When electrons in monoclinic Cu<sub>2</sub>CdGeSe<sub>2</sub>S<sub>2</sub> [C2] is calculated with HSE06 + spin-orbit coupling, the Seebeck coefficient at 600 K and a carrier concentration of 1e+18 cm⁻³ is -338 μV K⁻¹, the Seebeck coefficient at 600 K and a carrier concentration of 1e+19 cm⁻³ is -156 μV K⁻¹ and the Seebeck coefficient at 600 K and a carrier concentration of 1e+20 cm⁻³ is -61 μV K⁻¹.
When holes in hexagonal SrZnOTe [P6<sub>3</sub>mc] is calculated with HSE06 + spin-orbit coupling, the Seebeck coefficient at 600 K and a carrier concentration of 1e+18 cm⁻³ is 523 μV K⁻¹, the Seebeck coefficient at 600 K and a carrier concentration of 1e+19 cm⁻³ is 327 μV K⁻¹, the Seebeck coefficient at 600 K and a carrier concentration of 1e+20 cm⁻³ is 144 μV K⁻¹ and the Seebeck coefficient at 600 K and a carrier concentration of 1e+21 cm⁻³ is 37 μV K⁻¹.